formula; symmetry; system; functional; remark; result
Ga3NP2(100) surface; No. 119; 3.6 Å thin film; DFT-r2SCAN; -; "mean nearest-neighbor separation 2.082 Å; distance between the top and bottom atomic planes of the slab 3.612 Å; shortest nearest-neighbor distance 1.849 Å"
Rb2Hg2SnTe4; No. 12; Sn-on-Hg antisite defect (SnHg); r2SCAN+rVV10 with HSE06 band edges; further charges may be stable; photoluminescence linewidth at 300 K for recombination of a conduction-band electron with the defect in charge state +2 0.25 eV
KFePaO5; No. 15; -; DFT-HSE06; -; magnitude of the largest Fe magnetic moment within atomic spheres 3.13 μB
Na3ErCl6(010) surface; No. 14; 7.3 Å thin film; DFT-HSE06; -; surface electron affinity (EA) 2.83 eV
LuCu2Si2; No. 139; -; DFT-r2SCAN; -; Fermi-level density of states 0.19 per eV per atom
Na3U2VSe6; No. 12; -; DFT-r2SCAN; -; magnetic moment 0.67 μB per atom
TiAuIn2; No. 123; -; DFT-r2SCAN; -; mean atomic volume 19.2 Å3/atom
NiSc7I12; R-3; -; r2SCAN+rVV10; -; "electron effective mass mn* (density of states) 2.5 m_e; conduction band effective density of states Nc at 300 K 9.9e+19 cm^-3; energy separation to the next conduction band of the same spin 0.01 eV; mh 8.4 m_e; hole density-of-states effective mass 4.2 m_e; effective DOS Nv (T = 300 K) 2.2e+20 cm^-3"
Li3VSe4; No. 215; -; r2SCAN+rVV10; -; incompressibility 11 GPa
C2HCl5; No. 62; +2.4% axial strain in the [001] direction; r2SCAN+D3(BJ); -; mean atomic volume 21.4 Å3/atom
W3NbC2Si2; No. 156; -; PBEsol+SOC; -; calculated band-gap energy 0.00 eV
Zn2GaAl; No. 12; -; DFT-r2SCAN; -; lowest optical-branch frequency at the BZ center (negative for an imaginary mode) 69.54 cm-1
Ca2Ni3O8; No. 12; -; r2SCAN+U; -; "Ca root mean square displacement (1D RMSD) at 0 K 0.045 Å; Ni root mean square displacement (1D RMSD) at 0 K 0.033 Å; O root mean square displacement (1D RMSD) at 0 K 0.052 Å"
PtNi5; No. 187; under biaxial strain of +1.5% in the (0001) plane, other dimensions fixed; PBEsol+SOC; -; "N(E) within ~0.2 eV of EF 2.046 states/eV per atom; maximum local spin moment 0.706 μB; maximum absolute m_orb over all atomic sites 0.069 μB"
Mg2CdZn2S5; No. 119; at 300 kelvin; DFT-r2SCAN; -; "median heat-carrier MFP 95 nm; median group speed of heat-conducting phonon modes 2.5 km s⁻¹; τ_median of heat-conducting phonons 39 ps"
LiS; No. 2; -; DFT-PBEsol; -; "lowest optical-branch frequency at the BZ center (negative for an imaginary mode) 175.3 cm-1; mean electronic dielectric constant ε∞ 6.055; directionally averaged long-wavelength refractive index 2.461"